1. BaSrAl$_2$Ge$_2$ [P-3m1, trigonal]: r2SCAN meta-GGA Δ$_{SC}$ 1.4 meV, relative spread of the superconducting gap 40 %, superconducting London penetration depth 85 nm, coherence length 34 nm, renormalized Sommerfeld coefficient γ$_0$(1 + λ$_{ep}$) 14 mJ/(K² mol of formula units), D(E$_F$) including both spins 0.42 per eV per atom
2. GeSbTe3 [R3m]: PBEsol+SOC Δ$_{SC}$ 0.17 meV, relative spread of the superconducting gap 42 %, superconducting London penetration depth 52 nm, coherence length 530 nm, renormalized Sommerfeld coefficient γ$_0$(1 + λ$_{ep}$) 9.9 mJ/(K² mol of formula units), D(E$_F$) including both spins 0.53 per eV per atom